Calculated properties

| Crystal | Space group | Method | Result |
|---|---|---|---|
| orthorhombic TiNb₂Ge | Cmcm | DFT-r2SCAN | states at the Fermi level 0.64 per eV per atom |
| hexagonal NdNiP | P6₃/mmc | DFT-r2SCAN | elastic constant (C11) 214 GPa; elastic constant (C12) 90.2 GPa; elastic constant (C13) 88.7 GPa; elastic constant (C33) 153 GPa; elastic constant (C44) 64.4 GPa |
| orthorhombic Pr₂(CN₂)NBr | Cmmm | DFT-r2SCAN | mean electron effective mass 0.71 electron masses |
| tetragonal CsOsIrP₂ | I4̄m2 | DFT-r2SCAN | states at the Fermi level per eV per atom of its element (Os 5d) 0.37; states at the Fermi level per eV per atom of its element (Ir 5d) 0.26; states at the Fermi level per eV per atom of its element (P 3p) 0.17 |
| YFeIrO6 | P-31c | r²SCAN+U | electron mass (in the ab plane) 1.3 m_e; electron mass (along c) 0.76 m_e |
| orthorhombic NbAl₄ | Cmcm | r²SCAN, from the Fermi surface | mean plasma frequency 3.48 eV |
| tetragonal Rh₃CuAl₂ | P4/mmm | DFT-r2SCAN | computed band gap 0.0 eV |
| trigonal SrLaPt₂P₂ | P3̄m1 | DFT-r2SCAN | lattice constant a 4.173 Å; lattice constant c 8.597 Å; density 8.691 g/cm³; mean distance to the nearest neighbour 2.680 Å |